Simulation summary

According to r²SCAN, SnBiSbO6 (P-31c) (at 300 K) has a median mean free path of heat carriers of 23 nm, a median heat-carrier speed of 2.3 km s⁻¹ and a median relaxation time τ of the heat carriers of 11 ps. At the BLYP+U level, Ti5SnIn2O2 (I4/mmm) shows a near-Fermi-level density of states (DOS, window half-width ≈ 0.4 eV) of 0.794 states/eV per atom. At the r²SCAN level, a dilute Ni solute in epsilon-Fe2N (P-31m) (remark: it replaces Fe; with a chemical potential of -0.04 eV for the replaced atom) shows a dissolution energy from the elemental solute of 0.12 eV. According to r2SCAN+rVV10, MnBi3Ag3Se8 (R-3m) has a magnitude of the Mn spin magnetic moment with spin-orbit coupling of 3.81 Bohr magnetons and a total spin magnetic moment with spin-orbit coupling of 3.29 μB per formula unit. At the r²SCAN level, Rh4Sc3P4 (Immm) shows a zz component of the Rh electric-field-gradient tensor in its principal axis system of 3.53 ×10²¹ V/m² and an asymmetry parameter of the electric field gradient at Rh of 0.77. According to r²SCAN, Pd3Li5 (Cmmm) has a net magnetization of 0.00 μ_B/atom. At the r²SCAN level, AlGaPt4Sc2 (P4/mmm) shows a bare intraband plasma frequency ħω_p of 6.20 eV, a lowest principal unscreened plasma frequency of 6.13 eV, a lowest plasmon frequency of 14.21 eV, a plasmonic quality factor −ε1/ε2 at 633 nm of 1.6, a solar energy absorption of an opaque layer of 32 % and a luminous transmittance T_lum for a 10 nm thin film of 57 %. At the HSE06 level, PaSbO5 (C2/c) shows a computed smallest direct band-gap energy Eg,dir of 4.65 eV. At the r²SCAN level, Mo4N3 (Imm2) shows a K0 of 356 GPa. According to r2SCAN+rVV10, CaH3SBr3 (Cm) has a cell volume per atom of 21.5 Å³/atom. At the r2SCAN+rVV10 level, C4H6CuO5 (Pmn21) shows a hole mass mh along the layers of 13 m_0, a density-of-states mass md* for holes of 11 m_0, an effective density of states in the valence band at 300 K of 8.6e+20 per cm³, a VB1–VB2 splitting in the spin channel of the VBM of 0.00 eV and a separation of the valence-band edges of the two spin channels of 0.05 eV. According to r²SCAN, SnGa5Y3O14 (P321) has a powder SHG coefficient of 1.62 pm/V, a max. d_SHG (all polarizations parallel) of 2.34 pm/V and a Miller δ of 0.079 pm/V. At the HSE06 level, strontium incorporated on the silver sublattice (SrAg) in Ga3AgAs2Se2 (P-4m2) shows a (+/0) level relative to the valence band maximum of 0.94 eV and a donor ionization energy (+/0) of 0.00 eV. At the r2SCAN+U level, Ni2Zn2O5 (C2/m) shows a formation energy from the elements of -1.23 eV/atom. At the r2SCAN+rVV10 level, V2IrS6 (P-1) shows a modulus of elasticity in shear of 25.7 GPa, a tensile modulus of 64.6 GPa, a lateral contraction ratio ν of 0.26, a crystallographic density Dx of 4.89 g/cc, a K of 34.8 GPa and a universal anisotropy index (5G_V/GR + KV/KR − 6) of 5.9. At the r²SCAN level, GaTa2Sb3 (P-4m2) shows an orbital-resolved DOS at EF for Ta 5d (eV⁻¹ per Ta atom) of 0.61, an orbital-resolved DOS at EF for Ga 4s (eV⁻¹ per Ga atom) of 0.021, an orbital-resolved DOS at EF for Ga 4p (eV⁻¹ per Ga atom) of 0.088, an orbital-resolved DOS at EF for Sb 5s (eV⁻¹ per Sb atom) of 0.012 and an orbital-resolved DOS at EF for Sb 5p (eV⁻¹ per Sb atom) of 0.11. According to r²SCAN, PbSbO2Br (Cmcm) has an effective mass of holes in the b direction of 1.7 m_0, a hole effective mass along the c axis of 1.9 m_0 and a mh* along a of 1.9 m_0. According to r²SCAN, Mg4Sn3GeN8 (P1) has a cell volume per atom of 13.4 Å³/atom. According to r²SCAN, Al7InY12 (I4/mcm) has a net magnetization of 0.00 μ_B/atom. At the r²SCAN level, a Gd5Si3 contact on Si (111), with segregated H shows an interface energy of -0.10 J m⁻². According to PBEsol, Ga2Cu2ZrHf (P-6m2) (+1% uniaxial strain along [0001], other dimensions held) has a near-Fermi-level density of states (DOS, window half-width ≈ 0.4 eV) of 0.670 states/eV per atom, a total energy per atom referenced to zero strain of 0.704 meV per atom and a tension-positive uniaxial stress of 1.496 GPa. At the r2SCAN+U+rVV10 level, MnOHCl (Pnma) shows a 3d orbital population per Mn atom (occupied states) of 5.2, a mean energy of the filled manganese 3d states measured from the valence band edge of -2.43 eV, a 2p orbital population per O atom (occupied states) of 5.2, a mean energy of the filled oxygen 2p states measured from the valence band edge of -4.12 eV, a 1s orbital population per H atom (occupied states) of 0.3 and a mean energy of the filled hydrogen 1s states measured from the valence band edge of -6.74 eV. According to r2SCAN+rVV10, Sr5GeBi2 (Pnma) has a me* of 0.18 m_0. According to r²SCAN, InPd8Ca3 (R3m) has a K0 of 110 GPa.